Computed values

When orthorhombic intermetallic Hf₄NbRh₃ (Pmmm, orthorhombic) is calculated with r2SCAN, the unit cell volume is 141.6 Å³ and the number of formula units Z is 1.

When monoclinic Fe₅B₁₂N₁₂S₅ (C2/m, monoclinic) is calculated with r2SCAN, the unit-cell volume is 1733 Å³, the number of atoms in the cell is 136 and the volume per atom is 12.74 Å³.

We ran r2SCAN on Tl3MnFeS4 (Cmm2) and found that its unit cell volume (18 atoms) is 469.6 Å³.

When Ho2Cu2In (P4/mbm) is calculated with r2SCAN, the unit cell volume is 204.9 Å³ and the number of formula units Z is 2.

When L21 Co₂MnGa is calculated with LDA, the cell volume V (16 atoms) is 174.0 Å³ and the volume per atom is 10.88 Å³.

When monoclinic Hf₂NiGe₂ (hafnium nickel germanide) (C2/m, monoclinic) is calculated with MACE-MPA-0 (machine-learned potential), the unit-cell volume (20 atoms) is 333.7 Å³.

When triclinic Li₄CdGe₂Te₂Se₅ (P1, triclinic) is calculated with r²SCAN+rVV10, the unit cell volume is 357.8 Å³ and the number of formula units Z is 1.

When CsF5 (Imm2) is calculated with r2SCAN, the unit-cell volume is 214.3 Å³ and the number of atoms in the cell is 12.

When TaVCu (Cmmm) is calculated with PBEsol, the unit-cell volume (Z = 4) is 168.2 Å³ and the volume per atom is 14.02 Å³.

We ran LDA on hexagonal W₃MoTe₈ (tungsten molybdenum telluride) (P6̄m2, hexagonal) and found that its cell volume V is 289.8 Å³, its number of formula units Z is 1 and its volume per atom is 24.15 Å³.

We ran r2SCAN on MgZn2Te3 (Cc) and found that its cell volume V is 726.3 Å³ and its number of formula units Z is 4.

We ran r2SCAN on monoclinic Li₂AgTaTe₄ (lithium silver tantalum telluride) (P2/m, monoclinic) and found that its cell volume V (8 atoms) is 199.9 Å³.

When boron subarsenide (B₆As) is calculated with r2SCAN, the unit cell volume (hexagonal axes, 42 atoms) is 387.7 Å³.

When rhombohedral GeAsSbSe₄ (R3m, rhombohedral) is calculated with vdW-DF-C09, the cell volume (hexagonal axes, Z = 3) is 495.2 Å³ and the volume per atom is 23.58 Å³.

We ran r2SCAN on monoclinic intermetallic Pd₄AuBi (C2/m, monoclinic) and found that its volume of the unit cell is 202.9 Å³ and its number of formula units Z is 2.

We ran PBEsol on Sn2Si6CGe7 (P3m1) and found that its unit cell volume is 341.9 Å³ and its number of atoms in the cell is 16.

We ran PET-MAD-S 1.6+D3(BJ) (machine-learned potential) on triclinic Ra₃Sr₃S₂O₄ (P1̄, triclinic) and found that its unit cell volume is 307.0 Å³ and its number of formula units Z is 1.

When orthorhombic CsRb₅Te₃ (cesium rubidium telluride) (Pnma, orthorhombic) is calculated with PBEsol, the unit cell volume is 1739 Å³ and the number of formula units Z is 4.

When cubic PtCoSi (platinum cobalt silicide) (F4̄3m, cubic) is calculated with SevenNet-0 (machine-learned potential), the unit cell volume (Z = 4) is 169.4 Å³ and the volume per atom is 14.11 Å³.

When cubic HgAl₂Se₄ (mercury aluminum selenide) (Fd3̄m, cubic) is calculated with HSE06, the cell volume V is 1283 Å³ and the number of atoms in the cell is 56.

When In4TiSe4S4 (R3m) is calculated with r²SCAN+rVV10, the unit-cell volume (hexagonal axes, 39 atoms) is 919.6 Å³ and the volume per atom is 23.58 Å³.

When tetragonal La₂ZrO₂ (lanthanum zirconium oxide) (I4/mmm, tetragonal) is calculated with HSE06, the unit-cell volume is 262.1 Å³ and the number of formula units Z is 2.

When tetragonal Nb₂Rh₂BiSb (niobium rhodium bismuth antimonide) (P4̄m2, tetragonal) is calculated with AM05 (remark: doubtful), the conventional cell volume is 119.2 Å³, the number of atoms in the cell is 6 and the volume per atom is 19.87 Å³.

When orthorhombic LaAt₃ (Cmcm, orthorhombic) is calculated with r²SCAN+D4, the unit cell volume (Z = 4) is 693.3 Å³ and the volume per atom is 43.33 Å³.